DFT results

Q: What does GGA-PBEsol give for lead substituting for indium (Pb_In) (6-fold site) in In3Ni [P42/mnm] (sublattice concentration 1/24)?
A: The ΔE_sub is 0.59 eV.

Q: What does DFT-LDA give for sulfur substituting for iodine (S_I) in ClCr2ISe2 [Pmm2] (sublattice concentration 1/4) (remark: doubtful: it includes the strain energy of another functional's geometry)?
A: The ΔE_sub is 0.58 eV.

Q: What does GGA-PBEsol give for manganese substituting for nickel (Mn_Ni) (next to 2 Cr, 8 Ni and 2 Sb) in CrNi6Sb [P4/mmm] (sublattice concentration 1/24) (remark: doubtful)?
A: The ΔE_sub is -0.09 eV.

Q: What does PET-OMat-S (machine-learned potential) give for Pt substituting for Ir in SrIr2Zn [R-3m] (1 in 16)?
A: The ΔE_sub is -0.58 eV.